rVV10 gives Te2Se (R3m, no. 160) a unit-cell volume (hexagonal axes) of 289.0 Å³ and a number of formula units Z of 3.

r2SCAN meta-GGA predicts that V4Ta5 (I4/mmm, no. 139) has a unit-cell volume (Z = 2) of 288.6 Å³.